Measurements on LiBH4 (Pnma) find a standard entropy of 75.9 J/(mol K) (298 K). We ran a learned potential, harmonic, on a structure that the potential relaxed and DFT didn't on LiBH4 (space group Cc) and found that its ω_upper/ω_lower of the lowest phonon gap (MLIP, 1 if none) is 2.24, its MLIP zero-point energy E_ZPE is 190.2 meV/atom and its vibrational entropy at 298 K by a learned potential is 68.4 J/(mol K).
When hafnium hydride (HfH) (space group P42/mmc) (element: H) is calculated with a learned potential, harmonic, on a structure that the potential relaxed and DFT didn't, the ω_upper/ω_lower of the lowest phonon gap (MLIP, 1 if none) is 6.07, the MLIP zero-point energy E_ZPE is 132.3 meV/atom, the vibrational entropy at 298 K by a learned potential is 42.8 J/(mol K), the average vibrational frequency of H from a machine-learning potential is 1310 cm^-1 and the √⟨u²⟩ per Cartesian direction for H at T = 298 K (machine-learned force field) is 0.126 angstrom.
When SrCaRh2Si4 (space group Amm2) (element: Rh) is calculated with a learned potential, harmonic, on a structure that the potential relaxed and DFT didn't, the ω_upper/ω_lower of the lowest phonon gap (MLIP, 1 if none) is 1, the MLIP zero-point energy E_ZPE is 38.5 meV/atom, the vibrational entropy at 298 K by a learned potential is 236.0 J/(mol K), the average vibrational frequency of Rh from a machine-learning potential is 145 cm^-1 and the √⟨u²⟩ per Cartesian direction for Rh at T = 298 K (machine-learned force field) is 0.094 angstrom.
We ran a learned potential, harmonic, on a structure that the potential relaxed and DFT didn't on Ca2PdPt2Be (space group C2/m) (element: Be) and found that its ω_upper/ω_lower of the lowest phonon gap (MLIP, 1 if none) is 1.17, its MLIP zero-point energy E_ZPE is 32.7 meV/atom, its vibrational entropy at 298 K by a learned potential is 201.0 J/(mol K), its average vibrational frequency of Be from a machine-learning potential is 320 cm^-1 and its √⟨u²⟩ per Cartesian direction for Be at T = 298 K (machine-learned force field) is 0.107 angstrom.
When Y2Ge2O7 (space group P41212) is calculated with a learned potential, harmonic, on a structure that the potential relaxed and DFT didn't, the ω_upper/ω_lower of the lowest phonon gap (MLIP, 1 if none) is 1.22, the MLIP zero-point energy E_ZPE is 72.7 meV/atom and the vibrational entropy at 298 K by a learned potential is 204 J/(mol K).
We ran PET-MAD, harmonic (on a structure that the potential relaxed and DFT didn't) on sodium hafnium nitride (NaHf3N4) (space group R-3m) (element: Na) and found that its ω_upper/ω_lower of the lowest phonon gap (MLIP, 1 if none) is 1.27, its MLIP zero-point energy E_ZPE is 58.8 meV/atom, its vibrational entropy at 298 K by a learned potential is 178.4 J/(mol K), its harmonic heat capacity at 298 K by a learned potential is 160.0 J/(mol K), its average vibrational frequency of Na from a machine-learning potential is 209 cm^-1 and its √⟨u²⟩ per Cartesian direction for Na at T = 298 K (machine-learned force field) is 0.096 angstrom.
We ran a learned potential, harmonic, on a structure that the potential relaxed and DFT didn't on Ca2B6O11 (space group P21/c) (element: Ca) and found that its ω_upper/ω_lower of the lowest phonon gap (MLIP, 1 if none) is 1.06, its MLIP zero-point energy E_ZPE is 120.6 meV/atom, its vibrational entropy at 298 K by a learned potential is 201 J/(mol K), its average vibrational frequency of Ca from a machine-learning potential is 223 cm^-1 and its √⟨u²⟩ per Cartesian direction for Ca at T = 298 K (machine-learned force field) is 0.079 angstrom.
When potassium gold sulfide (KAu3S2) (space group P-3m1) (element: K) is calculated with PET-MAD, harmonic (on a structure that the potential relaxed and DFT didn't), the ω_upper/ω_lower of the lowest phonon gap (MLIP, 1 if none) is 2.6, the MLIP zero-point energy E_ZPE is 25.1 meV/atom, the vibrational entropy at 298 K by a learned potential is 285.0 J/(mol K), the harmonic heat capacity at 298 K by a learned potential is 141.0 J/(mol K) and the average vibrational frequency of K from a machine-learning potential is 59 cm^-1.
When Ca4Si9O19F6 (space group P2) is calculated with a learned potential, harmonic, on a structure that the potential relaxed and DFT didn't, the ω_upper/ω_lower of the lowest phonon gap (MLIP, 1 if none) is 1.11, the MLIP zero-point energy E_ZPE is 90.5 meV/atom and the vibrational entropy at 298 K by a learned potential is 612 J/(mol K).
We ran PET-MAD, harmonic (on a structure that the potential relaxed and DFT didn't) on Re3SiAs6 (space group Fmm2) (element: Si) and found that its ω_upper/ω_lower of the lowest phonon gap (MLIP, 1 if none) is 1.03, its MLIP zero-point energy E_ZPE is 34.3 meV/atom, its vibrational entropy at 298 K by a learned potential is 302 J/(mol K), its harmonic heat capacity at 298 K by a learned potential is 232 J/(mol K), its average vibrational frequency of Si from a machine-learning potential is 273 cm^-1 and its √⟨u²⟩ per Cartesian direction for Si at T = 298 K (machine-learned force field) is 0.072 angstrom.
When hafnium tantalum hydride (HfTaH3) (space group P4/nmm) (element: H) is calculated with PET-OMat, harmonic (on a structure that the potential relaxed and DFT didn't), the ω_upper/ω_lower of the lowest phonon gap (MLIP, 1 if none) is 5.3, the MLIP zero-point energy E_ZPE is 146.1 meV/atom, the vibrational entropy at 298 K by a learned potential is 79.0 J/(mol K), the harmonic heat capacity at 298 K by a learned potential is 55.5 J/(mol K), the average vibrational frequency of H from a machine-learning potential is 1221 cm^-1 and the √⟨u²⟩ per Cartesian direction for H at T = 298 K (machine-learned force field) is 0.130 angstrom.
We ran PET-OMat, harmonic (on a structure that the potential relaxed and DFT didn't) on Mn2Pt5Zn (space group P4/mmm) and found that its ω_upper/ω_lower of the lowest phonon gap (MLIP, 1 if none) is 1, its MLIP zero-point energy E_ZPE is 25.0 meV/atom, its vibrational entropy at 298 K by a learned potential is 309.6 J/(mol K) and its harmonic heat capacity at 298 K by a learned potential is 192.0 J/(mol K).
We ran PET-OMat, harmonic (on a structure that the potential relaxed and DFT didn't) on NaAlCrF6 (space group Pc) (element: Cr) and found that its ω_upper/ω_lower of the lowest phonon gap (MLIP, 1 if none) is 1.03, its MLIP zero-point energy E_ZPE is 54.4 meV/atom, its vibrational entropy at 298 K by a learned potential is 203.4 J/(mol K), its harmonic heat capacity at 298 K by a learned potential is 186.3 J/(mol K) and its average vibrational frequency of Cr from a machine-learning potential is 210 cm^-1.
When PdTlPSe4 (space group P42/mnm) (element: Tl) is calculated with a learned potential, harmonic, on a structure that the potential relaxed and DFT didn't, the ω_upper/ω_lower of the lowest phonon gap (MLIP, 1 if none) is 1.22, the MLIP zero-point energy E_ZPE is 30.6 meV/atom, the vibrational entropy at 298 K by a learned potential is 294.7 J/(mol K), the average vibrational frequency of Tl from a machine-learning potential is 38 cm^-1 and the √⟨u²⟩ per Cartesian direction for Tl at T = 298 K (machine-learned force field) is 0.249 angstrom.
When NbTeSe (space group Pmma) is calculated with PET-OMat, harmonic (on a structure that the potential relaxed and DFT didn't), the ω_upper/ω_lower of the lowest phonon gap (MLIP, 1 if none) is 1, the MLIP zero-point energy E_ZPE is 26.7 meV/atom, the vibrational entropy at 298 K by a learned potential is 113.1 J/(mol K) and the harmonic heat capacity at 298 K by a learned potential is 71.4 J/(mol K).
We ran a learned potential, harmonic, on a structure that the potential relaxed and DFT didn't on hafnium platinum antimonide (Hf3Pt3Sb4) (space group I-43d) (element: Sb) and found that its ω_upper/ω_lower of the lowest phonon gap (MLIP, 1 if none) is 1, its MLIP zero-point energy E_ZPE is 23.8 meV/atom, its vibrational entropy at 298 K by a learned potential is 395 J/(mol K), its average vibrational frequency of Sb from a machine-learning potential is 150 cm^-1 and its √⟨u²⟩ per Cartesian direction for Sb at T = 298 K (machine-learned force field) is 0.070 angstrom.
When the Zr-Os compound Zr5Os (space group C2/m) is calculated with a learned potential, harmonic, on a structure that the potential relaxed and DFT didn't, the ω_upper/ω_lower of the lowest phonon gap (MLIP, 1 if none) is 1, the MLIP zero-point energy E_ZPE is 25.3 meV/atom and the vibrational entropy at 298 K by a learned potential is 224.4 J/(mol K).
We ran a learned potential, harmonic, on a structure that the potential relaxed and DFT didn't on AlSnTaO6 (space group P42nm) and found that its ω_upper/ω_lower of the lowest phonon gap (MLIP, 1 if none) is 1.03, its MLIP zero-point energy E_ZPE is 77.6 meV/atom and its vibrational entropy at 298 K by a learned potential is 142.2 J/(mol K).
When zirconium titanium hydride (ZrTi3H4) (space group Cmmm) (element: H) is calculated with a learned potential, harmonic, on a structure that the potential relaxed and DFT didn't, the ω_upper/ω_lower of the lowest phonon gap (MLIP, 1 if none) is 3.46, the MLIP zero-point energy E_ZPE is 140.9 meV/atom, the vibrational entropy at 298 K by a learned potential is 120.8 J/(mol K), the average vibrational frequency of H from a machine-learning potential is 1318 cm^-1 and the √⟨u²⟩ per Cartesian direction for H at T = 298 K (machine-learned force field) is 0.128 angstrom.
We ran a learned potential, harmonic, on a structure that the potential relaxed and DFT didn't on P8Cl (space group C2/m) and found that its ω_upper/ω_lower of the lowest phonon gap (MLIP, 1 if none) is 1.26, its MLIP zero-point energy E_ZPE is 53.6 meV/atom and its vibrational entropy at 298 K by a learned potential is 208.8 J/(mol K).
We ran PET-MAD, harmonic (on a structure that the potential relaxed and DFT didn't) on MgBe2H6 (space group C2/c) and found that its ω_upper/ω_lower of the lowest phonon gap (MLIP, 1 if none) is 1.01, its MLIP zero-point energy E_ZPE is 166.0 meV/atom, its vibrational entropy at 298 K by a learned potential is 78.3 J/(mol K) and its harmonic heat capacity at 298 K by a learned potential is 95.4 J/(mol K).
When La3Ga (space group Pm-3m) is calculated with a learned potential, harmonic, on a structure that the potential relaxed and DFT didn't, the ω_upper/ω_lower of the lowest phonon gap (MLIP, 1 if none) is 1, the MLIP zero-point energy E_ZPE is 13.5 meV/atom and the vibrational entropy at 298 K by a learned potential is 214.4 J/(mol K).
When GdCo2NiB2 (space group Cmmm) is calculated with a learned potential, harmonic, on a structure that the potential relaxed and DFT didn't, the ω_upper/ω_lower of the lowest phonon gap (MLIP, 1 if none) is 1.03, the MLIP zero-point energy E_ZPE is 52.9 meV/atom and the vibrational entropy at 298 K by a learned potential is 141.0 J/(mol K).
When magnesium nickel gallium hydride (Mg3Ni5Ga2H3) (space group P4/mmm) (element: H) is calculated with a learned potential, harmonic, on a structure that the potential relaxed and DFT didn't, the ω_upper/ω_lower of the lowest phonon gap (MLIP, 1 if none) is 1.96, the MLIP zero-point energy E_ZPE is 70.0 meV/atom, the vibrational entropy at 298 K by a learned potential is 312 J/(mol K), the average vibrational frequency of H from a machine-learning potential is 1001 cm^-1 and the √⟨u²⟩ per Cartesian direction for H at T = 298 K (machine-learned force field) is 0.152 angstrom.
We ran PET-MAD, harmonic (on a structure that the potential relaxed and DFT didn't) on the Li-Ba-Pd compound Li7Ba2Pd (space group R3m) (element: Ba) and found that its ω_upper/ω_lower of the lowest phonon gap (MLIP, 1 if none) is 1, its MLIP zero-point energy E_ZPE is 34.6 meV/atom, its vibrational entropy at 298 K by a learned potential is 349 J/(mol K), its harmonic heat capacity at 298 K by a learned potential is 229 J/(mol K), its average vibrational frequency of Ba from a machine-learning potential is 59 cm^-1 and its √⟨u²⟩ per Cartesian direction for Ba at T = 298 K (machine-learned force field) is 0.162 angstrom.
When Ti4Nd4O9Se5 (space group P4/mmm) is calculated with a learned potential, harmonic, on a structure that the potential relaxed and DFT didn't, the ω_upper/ω_lower of the lowest phonon gap (MLIP, 1 if none) is 1.11, the MLIP zero-point energy E_ZPE is 49.9 meV/atom and the vibrational entropy at 298 K by a learned potential is 563 J/(mol K).
When lutetium actinium tungsten oxide (LuAcWO6) (space group P6322) is calculated with PET-MAD, harmonic (on a structure that the potential relaxed and DFT didn't), the ω_upper/ω_lower of the lowest phonon gap (MLIP, 1 if none) is 1.07, the MLIP zero-point energy E_ZPE is 60.4 meV/atom, the vibrational entropy at 298 K by a learned potential is 211.5 J/(mol K) and the harmonic heat capacity at 298 K by a learned potential is 177.3 J/(mol K).
When Sr2PdC3 (space group P3m1) is calculated with a learned potential, harmonic, on a structure that the potential relaxed and DFT didn't, the ω_upper/ω_lower of the lowest phonon gap (MLIP, 1 if none) is 1, the MLIP zero-point energy E_ZPE is 89.4 meV/atom and the vibrational entropy at 298 K by a learned potential is 159.6 J/(mol K).
When GdIrSiH2 (space group P63/mmc) (element: H) is calculated with a learned potential, harmonic, on a structure that the potential relaxed and DFT didn't, the ω_upper/ω_lower of the lowest phonon gap (MLIP, 1 if none) is 1.12, the MLIP zero-point energy E_ZPE is 102.2 meV/atom, the vibrational entropy at 298 K by a learned potential is 107.0 J/(mol K), the average vibrational frequency of H from a machine-learning potential is 1112 cm^-1 and the √⟨u²⟩ per Cartesian direction for H at T = 298 K (machine-learned force field) is 0.141 angstrom.
We ran PET-MAD, harmonic (on a structure that the potential relaxed and DFT didn't) on CsRbSn2Bi2 (space group P-6m2) and found that its ω_upper/ω_lower of the lowest phonon gap (MLIP, 1 if none) is 1.33, its MLIP zero-point energy E_ZPE is 13.9 meV/atom, its vibrational entropy at 298 K by a learned potential is 323.4 J/(mol K) and its harmonic heat capacity at 298 K by a learned potential is 147.6 J/(mol K).
When the Nd-Zn-Ga compound Nd2ZnGa (space group Fm-3m) is calculated with a learned potential, harmonic, on a structure that the potential relaxed and DFT didn't, the ω_upper/ω_lower of the lowest phonon gap (MLIP, 1 if none) is 1, the MLIP zero-point energy E_ZPE is 19.1 meV/atom and the vibrational entropy at 298 K by a learned potential is 178.8 J/(mol K).